Within PET-OMat-S+D3(BJ) (machine-learned potential), LaYO4 [No. 8] is found to have a volume of the conventional unit cell (Z = 2) of 168.8 Å³.
Within LDA, GaAl3As4 [No. 160] is found to have a unit cell volume (hexagonal axes) of 535.4 Å³ and a number of formula units Z of 3.